Formula, Space group, Case, Method, Result
Rh4Zn2GaSn, P4/mmm, -, r2SCAN, V/N 14.1 Å³/atom
Pnma MoO3(100) on R-3m Sb2Te3(0001), -, -, r²SCAN+rVV10 with HSE06 band edges, valence band discontinuity ΔEv (positive if higher in the film) -2.54 eV; conduction band discontinuity ΔEc (positive if higher in the film) 0.455 eV
shandite Co3InSnS2, -, "(0001) face, S termination above Co3Sn, from the bulk band edges", HSE06, surface ionization potential 5.95 eV
α-Al2O3, R-3c, N on O's site next to interstitial Cu, HSE06, binding energy for EF = Ev + Eg/2 (energy released on pairing) 1.07 eV; binding energy for neutral pair from neutral constituents (energy released on pairing) 5.84 eV
Mg3Pd20Si6, Fm-3m, -, r2SCAN, 4d orbital population per Pd atom (occupied states) 9.4; band center ε_4d − EF of occupied Pd states -3.28 eV; 3p orbital population per Si atom (occupied states) 2.7; band center ε_3p − EF of occupied Si states -4.66 eV
SnMgS2, R-3m, at 1.5 GPa, r2SCAN, "unit-cell parameter a 3.858 Å; length of lattice vector c 19.40 Å; density ρ 4.127 g/cm³; mean NN distance 2.696 Å; ⟨dNN⟩ (Mg site, 6-fold coordination) 2.634 Å"
Ba2AuZn3Ga4, P-4m2, -, r2SCAN, DOS at EF with SOC 0.46 per eV per atom
Ga2TeS, -, "neutral Ga-on-S antisite in a sheet, 48-atom cell", LDA, calculated largest gap near EF 0.804 eV; calculated ε(lowest unoccupied) − ε(highest occupied) 0.000 eV
TiNbSiC, P63mc, -, HSE06, formation energy -0.80 eV per atom
CaGeO3 (calcium metagermanate), P-1, "O-site F (FO), Wyckoff site 2i, x = 0.36, y = 0.88, z = 0.62", r²SCAN with HSE06 band edges, full width at half maximum of the emission band at room temperature for hole capture at charge -1 0.77 eV
Ti3GeCN, P-3m1, -, r2SCAN, ε2 at 3 eV excluding the intraband (Drude) term 12; ε2 at 5 eV excluding the intraband (Drude) term 10
Ta3Ru, P4/mmm, "+1.5% biaxial strain in the (001) plane, other dimensions held", r2SCAN, mean NN distance 2.812 Å; shortest Ta nearest-neighbour distance 2.799 Å; longest Ta–neighbour distance in the first coordination sphere 3.379 Å